ErKS₂ (R3̄m), calculated at 300 K by r²SCAN+rVV10 → median free path (heat carriers) 28 nm, median speed (heat carriers) 2.3 km/s, median lifetime (heat carriers) 12 ps
CoSi3P3 (P21), at 600 K by r²SCAN → median free path (heat carriers) 68 nm, median speed (heat carriers) 4.5 km/s, median lifetime (heat carriers) 13 ps